| compound | space group | method | result | experimental value |
|---|---|---|---|---|
| beta-FeSi$_2$ | - | Boltzmann equation in r2SCAN | relative coherence contribution to the lattice thermal conductivity at 300 K (BTE, r2SCAN) 3.00 %; κ$_L$ anisotropy (max/min) at 300 K from the r²SCAN phonon BTE 1.02; minimum principal component of κ$_{ph}$(300 K) from the BTE at the r²SCAN level 26.55 W/(m K); mean relative phonon linewidth at 300 K (BTE, r2SCAN) 0.30 %; r2SCAN direction-averaged lattice thermal conductivity κ$_L$ at 300 K 26.9 W/(m K) | thermal conductivity = 12 W/(m K) (ceramic, 293 K) |
| orthorhombic Lu$_2$UO$_6$ | Immm | Boltzmann equation in r2SCAN | relative coherence contribution to the lattice thermal conductivity at 300 K (BTE, r2SCAN) 9.01 %; ratio of the largest to the smallest principal lattice thermal conductivity at 300 K calculated with r2SCAN 1.04; smallest principal value of the lattice thermal conductivity tensor at 300 K calculated with the r²SCAN functional 8.14 W/(m K); mean fractional phonon linewidth ⟨Γ/ω⟩ at T = 300 K from r²SCAN 3.1 %; r2SCAN BTE lattice thermal conductivity at 300 K, averaged over x, y and z 8.27 W/(m K) | - |